First-principles data

AlTaO4 (aluminum tantalate) (space group C2/m), Mg_Al defect
functional: r2SCAN with HSE06 band edges
zero-phonon line (ZPL) for electron capture at q = 0: 4.51 eV
mean phonon energy of the q → q − 1 electron-capture transition with q = 0: 68 meV
lower-bound estimate of the Huang–Rhys parameter S for electron trapping in charge state 0: 18.2
configuration-coordinate crossing-point barrier for electron capture by the 0 charge state: 2.18 eV
vertical emission energy for radiative electron capture by the 0 state: 3.28 eV